Ga4AlAs4Sb (R3m, rhombohedral) was studied in GGA-PBEsol, where its unit cell volume (hexagonal axes) equals 715.6 Å³, its number of formula units Z equals 3 and its volume per atom equals 23.85 Å³.